First-principles data

With r²SCAN+rVV10, we obtain for MoTeSe (space group P-3m1, no. 164) a unit cell volume of 138.5 Å³, a number of atoms in the cell of 6 and a volume per atom of 23.09 Å³.
With HSE06 hybrid DFT, we obtain for Al5B2P2N5 (space group R3m, no. 160) a cell volume (hexagonal axes) of 459.6 Å³ and a number of formula units Z of 3.